Simulation summary

Within r2SCAN, against HSE06's band edges, As on S's site in monoclinic Cu2SiS3 (space group Cc) is found to have an acceptor ionization energy of 1.23 eV, a min(ET − EV, EC − ET) for the deepest defect level of 1.22 eV, a defect emission peak energy of 1.11 eV and a classical capture barrier height in the configuration coordinate diagram of 2.53 eV.

Within r2SCAN+rVV10, against HSE06's band edges, the O(i) defect in AgCuIn2Te2Se2 (space group C2, No. 5) is found to have an acceptor ionization energy of 0.37 eV and a min(ET − EV, EC − ET) for the deepest defect level of 0.37 eV.